Simulation summary

r2SCAN run on Y2NiRh3Ga4 [P-4m2] finished: E_hull = 39 meV per atom, cohesive energy = 4.84 eV/atom, DOS at EF = 0.46 per eV per atom, unrenormalised electronic heat capacity coefficient = 10.8 mJ/(mol K²), theoretical density = 7.91 g cm⁻³
r²SCAN+rVV10 run on orthorhombic BiSbO3 [#58] finished: constant-volume heat capacity (Cv, 50 K) = 31.0 J/(mol K), constant-volume heat capacity (Cv, 100 K) = 57.5 J/(mol K), constant-volume heat capacity (Cv, 200 K) = 87.0 J/(mol K), constant-volume heat capacity (Cv, 298 K) = 102.0 J/(mol K), constant-volume heat capacity (Cv, 600 K) = 117.5 J/(mol K), constant-volume heat capacity (Cv, 1000 K) = 122.0 J/(mol K)
r2SCAN run on hexagonal ErMn6Ge6 [#191] finished: E_hull = 17 meV per atom, DOS at EF = 0.24 per eV per atom, unrenormalised electronic heat capacity coefficient = 7.4 mJ/(mol K²), theoretical density = 8.24 g cm⁻³, net magnetic moment excluding 4f moments = 0.00 μB per formula unit
r2SCAN run on orthorhombic La2Ir5Ga4 [#69] finished: E_hull = 36 meV per atom, cohesive energy = 5.73 eV/atom, DOS at EF = 0.42 per eV per atom, unrenormalised electronic heat capacity coefficient = 10.8 mJ/(mol K²), theoretical density = 12.21 g cm⁻³, formation enthalpy with spin-orbit coupling = -0.731 eV/atom
a learned potential, quasi-harmonic to first order, at constant pressure, without any electrons' part, on a structure that the potential relaxed and DFT didn't run on rhombohedral InAl(BO3)2 [#148] finished: MLIP-predicted specific heat at constant pressure at room temperature = 148 J/(mol K)
r2SCAN run on LiSrHg2F8 [P-1] finished: E_hull = 61 meV per atom, cohesive energy = 3.30 eV/atom, DOS at EF = 0.45 per eV per atom, unrenormalised electronic heat capacity coefficient = 12.8 mJ/(mol K²), theoretical density = 6.27 g cm⁻³, formation enthalpy with spin-orbit coupling = -2.360 eV/atom
PBEsol+DMFT run on Hf4CoAg [P4/mmm] finished: electronic specific-heat coefficient γ = 15.684 mJ/(mol K²)
r2SCAN run on rhombohedral SrCaAg4In2 [#166] finished: E_hull = 63 meV per atom, cohesive energy = 2.81 eV/atom, DOS at EF = 0.41 per eV per atom, unrenormalised electronic heat capacity coefficient = 7.68 mJ/(mol K²), theoretical density = 6.78 g cm⁻³
PBEsol+DMFT run on orthorhombic PdInSb [#69], on the lattice of AgInSb finished: electronic specific-heat coefficient γ = 3.021 mJ/(mol K²)
r2SCAN run on monoclinic Sr2BiScO6 [#14] finished: constant-volume heat capacity (Cv, 50 K) = 39 J/(mol K), constant-volume heat capacity (Cv, 100 K) = 99 J/(mol K), constant-volume heat capacity (Cv, 200 K) = 172 J/(mol K), constant-volume heat capacity (Cv, 298 K) = 205 J/(mol K), constant-volume heat capacity (Cv, 600 K) = 236 J/(mol K), constant-volume heat capacity (Cv, 1000 K) = 245 J/(mol K)
r2SCAN run on tetragonal SrAu2O4 [#88] finished: constant-volume heat capacity (Cv, 50 K) = 31.5 J/(mol K), constant-volume heat capacity (Cv, 100 K) = 67.2 J/(mol K), constant-volume heat capacity (Cv, 200 K) = 112.7 J/(mol K), constant-volume heat capacity (Cv, 298 K) = 137.9 J/(mol K), constant-volume heat capacity (Cv, 600 K) = 163.1 J/(mol K), constant-volume heat capacity (Cv, 1000 K) = 170.1 J/(mol K)
r2SCAN run on tetragonal Zr4TiZn3 [#123] finished: E_hull = 15 meV per atom, cohesive energy = 4.21 eV/atom, DOS at EF = 0.65 per eV per atom, unrenormalised electronic heat capacity coefficient = 12.24 mJ/(mol K²), theoretical density = 6.65 g cm⁻³